Calculated properties

Task: estimate the PET-OMat-S (machine-learned potential) result for YRu<sub>2</sub>AsP in I4mm.
Answer: cell volume 167.5 Å³, number of atoms in the cell 10 and volume per atom 16.75 Å³

Q: What does r2SCAN+U give for MgCo<sub>4</sub>O<sub>8</sub> in R3m?
A: The volume of the conventional unit cell (hexagonal axes, 39 atoms) is 399.8 Å³.